DFT results

| Formula | Symmetry | Theory | r2SCAN superconducting transition temperature from isotropic Eliashberg theory [K] |
|---|---|---|---|
| Ta2Si | #140 | isotropic Eliashberg theory in r2SCAN | 0.3 |